First-principles data

BeGeSb2 in I-42d
functional: r²SCAN+rVV10
average linear coefficient of thermal expansion (CTE) at 100 K: 2.6 ppm/°C
average linear coefficient of thermal expansion (CTE) at 200 K: 5.2 ppm/°C
average linear coefficient of thermal expansion (CTE) at 300 K: 6.5 ppm/°C
average linear coefficient of thermal expansion (CTE) at 400 K: 7.1 ppm/°C
average linear coefficient of thermal expansion (CTE) at 500 K: 7.4 ppm/°C
average linear coefficient of thermal expansion (CTE) at 700 K: 7.7 ppm/°C

FeTaSi in Pnma
functional: r2SCAN meta-GGA
average linear coefficient of thermal expansion (CTE) at 1000 K: 7.6 ppm/°C
average linear coefficient of thermal expansion (CTE) at 1300 K: 7.6 ppm/°C

Gd4Zr3O12 in P-1
functional: r2SCAN meta-GGA
average linear coefficient of thermal expansion (CTE) at 1000 K: 8.2 ppm/°C
average linear coefficient of thermal expansion (CTE) at 1300 K: 8.3 ppm/°C

3R-niobium disulphide
functional: r²SCAN+rVV10
average linear coefficient of thermal expansion (CTE) at 100 K: 5.2 ppm/°C
average linear coefficient of thermal expansion (CTE) at 200 K: 7.7 ppm/°C
average linear coefficient of thermal expansion (CTE) at 300 K: 8.5 ppm/°C
average linear coefficient of thermal expansion (CTE) at 400 K: 8.7 ppm/°C
average linear coefficient of thermal expansion (CTE) at 500 K: 8.8 ppm/°C
average linear coefficient of thermal expansion (CTE) at 700 K: 8.8 ppm/°C

In3Y9N2 in P-3m1
functional: r2SCAN meta-GGA
average linear coefficient of thermal expansion (CTE) at 1000 K: 12.4 ppm/°C
average linear coefficient of thermal expansion (CTE) at 1300 K: 12.5 ppm/°C

alpha-MnS in Fm-3m
functional: r2SCAN meta-GGA
average linear coefficient of thermal expansion (CTE) at 1000 K: 15.5 ppm/°C

L12 ScAl3 in Pm-3m
functional: r2SCAN meta-GGA
average linear coefficient of thermal expansion (CTE) at 1000 K: 13.9 ppm/°C
average linear coefficient of thermal expansion (CTE) at 1300 K: 14.1 ppm/°C

Mo3Te4 in R-3
functional: r2SCAN meta-GGA
average linear coefficient of thermal expansion (CTE) at 1000 K: 8.4 ppm/°C

antiperovskite Sc3InN in Pm-3m
functional: r2SCAN meta-GGA
average linear coefficient of thermal expansion (CTE) at 1000 K: 10.2 ppm/°C
average linear coefficient of thermal expansion (CTE) at 1300 K: 10.4 ppm/°C

BaZnO2 in P3121
functional: r2SCAN meta-GGA
average linear coefficient of thermal expansion (CTE) at 1000 K: 11.3 ppm/°C

SiB3 in Imma
functional: r2SCAN meta-GGA
average linear coefficient of thermal expansion (CTE) at 100 K: 0.6 ppm/°C
average linear coefficient of thermal expansion (CTE) at 200 K: 2.1 ppm/°C
average linear coefficient of thermal expansion (CTE) at 300 K: 3.6 ppm/°C
average linear coefficient of thermal expansion (CTE) at 400 K: 4.7 ppm/°C
average linear coefficient of thermal expansion (CTE) at 500 K: 5.5 ppm/°C
average linear coefficient of thermal expansion (CTE) at 700 K: 6.3 ppm/°C

Y5Ge3 in P63/mcm
functional: r2SCAN meta-GGA
average linear coefficient of thermal expansion (CTE) at 1000 K: 10.8 ppm/°C